Simulation summary

Within GGA-PBEsol, RhCo3Ag3Cu [P-4m2, #115] ((110) plane strained biaxially by -2.25%, remaining dimensions unchanged) is found to have a density of states within about 0.2 eV of the Fermi energy of 1.065 states/eV per atom, a DOS spin polarization near E_F of -67.77 %, a highest spin magnetic moment among all atomic sites of 1.711 μ_B and an average in-plane stress (tensile positive) of -10.08 GPa.